With LDA, we obtain for Ge$_2$SSe [Pmn2$_1$] a conventional cell volume of 161.0 Å³ and a number of formula units Z of 2.